{"compound": "Nd₃MnBi₅", "space_group": "P6₃/mcm, #193", "method": "PBEsol", "unit cell volume (Z = 2) [Å³]": 498.1, "volume per atom [Å³]": 27.67}
{"compound": "ScAlO3", "space_group": "R32", "method": "PBEsol", "cell volume V (hexagonal axes) [Å³]": 300.9, "number of formula units Z": 6, "volume per atom [Å³]": 10.03}
{"compound": "Hg₃STe₂", "space_group": "I4̄m2, #119", "method": "PBE", "cell volume V (12 atoms) [Å³]": 401.0}
{"compound": "CsRb₃Mg₂Sn₂", "space_group": "Pm, #6", "method": "PET-OMAD-S (machine-learned potential)", "unit cell volume [Å³]": 339.9, "number of formula units Z": 1}